DFT results

r2SCAN+rVV10 gives triclinic C₁₆H₂₀N₁₀O₄S₂Zn (space group P-1, No. 2) an E_above_hull of 201 meV per atom, a cohesive energy of the solid of 4.70 eV/atom and a ρ_calc of 1.71 g/cm^3.

r²SCAN gives tetragonal GaRuSbO₆ (space group P4₂nm, No. 102) an E_above_hull of 9 meV per atom, a cohesive energy of the solid of 4.78 eV/atom, a ρ_calc of 6.67 g/cm^3 and a formation energy with SOC of -1.584 eV/atom.

r2SCAN+rVV10 gives monoclinic C₁₈H₁₄N₄S₃ (space group C2/c, No. 15) an E_above_hull of 233 meV per atom, a cohesive energy of the solid of 5.08 eV/atom and a ρ_calc of 1.56 g/cm^3.

r2SCAN+rVV10 predicts that monoclinic Rb₂BiNpS₄ (space group P2/m, No. 10) has an E_above_hull of 0.0 meV per atom, a cohesive energy of the solid of 4.11 eV/atom, a ρ_calc of 5.42 g/cm^3 and a formation energy with SOC of -1.363 eV/atom.

r2SCAN+rVV10 gives rhombohedral LiScIn₂I₆ (space group R3, No. 146) an E_above_hull of 47 meV per atom, a cohesive energy of the solid of 2.99 eV/atom, a ρ_calc of 4.70 g/cm^3 and a formation energy with SOC of -0.992 eV/atom.

r²SCAN predicts that YAgCr2O8 (space group I-4) has an E_above_hull of 7 meV per atom, a cohesive energy of the solid of 5.16 eV/atom and a ρ_calc of 4.94 g/cm^3.

r²SCAN predicts that cubic NaYRuH₆ (space group F-43m, No. 216) has an E_above_hull of 0.0 meV per atom, a cohesive energy of the solid of 3.43 eV/atom and a ρ_calc of 4.25 g/cm^3.

r²SCAN predicts that monoclinic NaCrSnS₄ (space group Pm, No. 6) has an E_above_hull of 7 meV per atom, a cohesive energy of the solid of 3.76 eV/atom, a ρ_calc of 3.45 g/cm^3 and a formation energy with SOC of -0.950 eV/atom.

r2SCAN+U predicts that MnAu2F8 (space group P21/c) has an E_above_hull of 14 meV per atom, a ρ_calc of 6.15 g/cm^3 and a formation energy with SOC of -1.733 eV/atom.

r²SCAN gives TlScIn2F6 (space group R-3) an E_above_hull of 76 meV per atom, a cohesive energy of the solid of 4.41 eV/atom, a ρ_calc of 5.26 g/cm^3 and a formation energy with SOC of -2.768 eV/atom.

r2SCAN+U+rVV10 gives C4H6FeO6 (space group P212121) an E_above_hull of 116 meV per atom and a ρ_calc of 2.22 g/cm^3.

r2SCAN+U gives rhombohedral MnIn₂SnO₆ (space group R-3, No. 148) an E_above_hull of 89 meV per atom, a ρ_calc of 6.35 g/cm^3 and a formation energy with SOC of -1.868 eV/atom.

r²SCAN gives cubic TiPdPb (space group F-43m, No. 216) an E_above_hull of 0.0 meV per atom, a cohesive energy of the solid of 4.25 eV/atom, a ρ_calc of 9.75 g/cm^3 and a formation energy with SOC of -0.377 eV/atom.

r2SCAN+rVV10 predicts that orthorhombic BaSb₂Te₄ (space group Cmcm, No. 63) has an E_above_hull of 67 meV per atom, a cohesive energy of the solid of 3.18 eV/atom, a ρ_calc of 5.99 g/cm^3 and a formation energy with SOC of -0.624 eV/atom.

r2SCAN+rVV10 predicts that monoclinic K₂SnS₂ (space group P2₁/c, No. 14) has an E_above_hull of 60 meV per atom, a cohesive energy of the solid of 3.37 eV/atom, a ρ_calc of 2.83 g/cm^3 and a formation energy with SOC of -1.074 eV/atom.

r2SCAN+rVV10 gives Tl5GaS4 (space group Pmmn) an E_above_hull of 51 meV per atom, a cohesive energy of the solid of 3.22 eV/atom, a ρ_calc of 7.00 g/cm^3 and a formation energy with SOC of -0.450 eV/atom.

r²SCAN gives tetragonal CdZnS₂ (space group I-42d, No. 122) an E_above_hull of 8 meV per atom, a cohesive energy of the solid of 3.00 eV/atom and a ρ_calc of 4.51 g/cm^3.

r2SCAN+rVV10 gives C16H21AlClN (space group P-1) an E_above_hull of 152 meV per atom, a cohesive energy of the solid of 4.70 eV/atom and a ρ_calc of 1.28 g/cm^3.

r2SCAN+rVV10 predicts that monoclinic Li₂Ge₃Br₈ (space group C2/m, No. 12) has an E_above_hull of 23 meV per atom, a cohesive energy of the solid of 3.00 eV/atom and a ρ_calc of 4.16 g/cm^3.

r2SCAN+rVV10 gives hexagonal LaCeH₂I₄ (space group P-6m2, No. 187) an E_above_hull of 4 meV per atom, a cohesive energy of the solid of 3.85 eV/atom and a ρ_calc of 5.55 g/cm^3.

r2SCAN+U gives cubic TiVF₆ (space group Fm-3m, No. 225) an E_above_hull of 0.0 meV per atom and a ρ_calc of 2.95 g/cm^3.

r²SCAN predicts that trigonal Cs₂Ce(PO₄)₂ (space group P-3m1, No. 164) has an E_above_hull of 0.0 meV per atom, a cohesive energy of the solid of 5.46 eV/atom and a ρ_calc of 3.74 g/cm^3.

r2SCAN+rVV10 predicts that monoclinic C₅H₁₁NO₂S (space group C2/c, No. 15) has an E_above_hull of 96 meV per atom, a cohesive energy of the solid of 4.27 eV/atom and a ρ_calc of 1.43 g/cm^3.

r2SCAN+rVV10 gives Cs2YPuSe4 (space group P2/m) an E_above_hull of 4 meV per atom, a cohesive energy of the solid of 4.49 eV/atom, a ρ_calc of 5.78 g/cm^3 and a formation energy with SOC of -1.925 eV/atom.